{"formula": "LiBiCr2O6", "sg": "Imm2", "xc": "r²SCAN", "max. atomic moment [μB]": 1.80, "magnetisation μ_0M [T]": 0.45, "absolute spin polarisation at the Fermi level [%]": 99, "energy change from FM to the most stable non-FM ordering [meV per magnetic atom]": 13.8}
{"formula": "BaNiSn3", "sg": "I4mm", "xc": "r²SCAN+rVV10", "crystal density [g cm⁻³]": 7.27, "atomization energy per atom [eV/atom]": 4.04, "Fermi-level density of states [per eV per atom]": 0.374}
{"formula": "Be3B", "sg": "Cmcm", "xc": "r²SCAN+rVV10", "magnetic moment [μB per atom]": 0.00}
{"formula": "Ac2MgS4", "sg": "I-42d", "xc": "r²SCAN", "crystal density [g cm⁻³]": 5.69, "ΔE vs. competing phases [meV per atom]": 125, "atomization energy per atom [eV/atom]": 5.11}
{"formula": "CaMg", "sg": "Pm-3m", "xc": "r²SCAN", "crystal density [g cm⁻³]": 1.71, "ΔE vs. competing phases [meV per atom]": 18, "atomization energy per atom [eV/atom]": 1.98, "Fermi-level density of states [per eV per atom]": 0.78}
{"formula": "RbSbCl6", "sg": "C2/c", "xc": "GGA-PBE", "crystal density [g cm⁻³]": 2.41, "ΔE vs. competing phases [meV per atom]": -65, "atomization energy per atom [eV/atom]": 2.61}
{"formula": "AcAgAs2", "sg": "P4/nmm", "xc": "r²SCAN", "magnetic moment [μB per atom]": 0.00}
{"formula": "In2AlN2As", "sg": "I-4m2", "xc": "r²SCAN", "calculated electronic band gap [eV]": 0.00}